Calculated properties

ZrTa₃Si₄Te₄ (I4mm, #107) | DFT (LDA) | volume of the conventional unit cell: 491.6 Å³ | number of formula units Z: 2
Cs₂ZnSe₂ (Ibam, #72) | r2SCAN+rVV10 | volume of the conventional unit cell: 698.2 Å³ | number of atoms in the cell: 20
RbLaSe₂ (R-3m, #166) | hybrid DFT (HSE06) | volume of the conventional unit cell (hexagonal axes, Z = 3): 411.5 Å³
Zn₅S₃Se₂ (R3m, #160) | PBEsol+D3 | volume of the conventional unit cell (hexagonal axes, 30 atoms): 609.4 Å³ | volume per atom: 20.31 Å³
CdFeSe2 (Cm) | DFT-PBEsol | volume of the conventional unit cell (Z = 2): 193.4 Å³ | volume per atom: 24.17 Å³
Cd₅SeTe₄ (R3m, #160) | r2SCAN+D3(BJ)-ATM | volume of the conventional unit cell (hexagonal axes): 1003 Å³ | number of formula units Z: 3 | volume per atom: 33.44 Å³
Cu3NbO4 (I-42m) | DFT (r2SCAN) | volume of the conventional unit cell (16 atoms): 197.4 Å³
Nb (Fddd, #70) | TM | volume of the conventional unit cell: 145.2 Å³ | number of atoms in the cell: 8
Ti₂NbRe (Fm-3m, #225) | DFT (r2SCAN) | volume of the conventional unit cell: 257.3 Å³ | number of atoms in the cell: 16
Zr₆Cr₃Ir₂Pt (Cmmm, #65) | DFT (r2SCAN) | volume of the conventional unit cell: 425.0 Å³ | number of atoms in the cell: 24
CaPd4Ga2Al (R-3m) | DFT (r2SCAN) | volume of the conventional unit cell (hexagonal axes): 403.6 Å³ | number of atoms in the cell: 24
V6CoNi (Pm-3) | DFT (r2SCAN) | volume of the conventional unit cell: 99.24 Å³ | number of atoms in the cell: 8
La₂Pt₃ZnSn₄ (P-4m2, #115) | PET-MAD-S 1.6 (machine-learned potential) | volume of the conventional unit cell: 227.5 Å³ | number of formula units Z: 1 | volume per atom: 22.75 Å³
RbGaTe₂ (I4/mcm, #140) | r2SCANh | volume of the conventional unit cell: 554.2 Å³ | number of atoms in the cell: 16
C₈H₂I₄O₄ (C2/m, #12) | rVV10 | volume of the conventional unit cell (36 atoms): 718.1 Å³
Li₂B₄O₇ (I4₁cd, #110) | r2SCAN+rVV10 | volume of the conventional unit cell: 905.8 Å³ | number of formula units Z: 8
Pt₉Al₂Ge (P-3m1, #164) | DFT-PBEsol | volume of the conventional unit cell: 175.9 Å³ | number of formula units Z: 1
Re₃Co (Pm-3n, #223) | DFT-PBEsol | volume of the conventional unit cell (8 atoms): 108.3 Å³
MnTh₃Sb₃N₃ (P4/nmm, #129) | DFT (r2SCAN) | volume of the conventional unit cell (Z = 2): 453.8 Å³
GeInSbS4 (I-4m2) | MACE-MPA-0 (machine-learned potential) | volume of the conventional unit cell (Z = 2): 320.1 Å³
Ti₃B (Cmcm, #63) | DFT (r2SCAN) | volume of the conventional unit cell (Z = 4): 226.6 Å³ | volume per atom: 14.16 Å³
SiGeAs2O (P21) | DFT (r2SCAN) | volume of the conventional unit cell: 209.8 Å³ | number of atoms in the cell: 10
In2Ga2AlAs5 (R3m) | DFT-PBEsol | volume of the conventional unit cell (hexagonal axes): 747.5 Å³ | number of formula units Z: 3 | volume per atom: 24.92 Å³
GdBi4O8 (Cm) | DFT (r2SCAN) | volume of the conventional unit cell (26 atoms): 425.6 Å³
thortveitite-type Sc₂Ge₂O₇ (C2/m, #12) | rigid-ion Morse (force field) | volume of the conventional unit cell: 276.9 Å³ | number of formula units Z: 2
Sc₂Ir₃Ge (R-3m, #166) | DFT (r2SCAN) | volume of the conventional unit cell (hexagonal axes, Z = 3): 295.2 Å³ | volume per atom: 16.40 Å³
Hf₅C₂N₃ (R-3m, #166) | PET-OMAD-S (machine-learned potential) | volume of the conventional unit cell (hexagonal axes): 351.8 Å³ | number of formula units Z: 3
Ag₂InBS₄ (I-4, #82) | DFT (r2SCAN) | volume of the conventional unit cell: 323.6 Å³ | number of formula units Z: 2
WZ InP | DFT (r2SCAN) | volume of the conventional unit cell (Z = 2): 103.0 Å³
As₂GeO₅ (Cmc2₁, #36) | SG4 | volume of the conventional unit cell (Z = 4): 458.9 Å³
Pd₂CuAu (Fm-3m, #225) | DFT (r2SCAN) | volume of the conventional unit cell (16 atoms): 239.2 Å³
Ce₂Zn₁₇ (R-3m, #166) | DFT-PBE | volume of the conventional unit cell (hexagonal axes, 57 atoms): 942.0 Å³